Crystal, Space group, Functional, Switching barrier upper bound [meV/atom], Polar well depth upper bound [meV/atom], Ideal switching field upper bound [MV/cm], Non-polar reference's energy above the crystal [meV/atom]
Gd2Ge2O7, P1, r2SCAN meta-GGA, 52.4, 5.5, 294, 5.5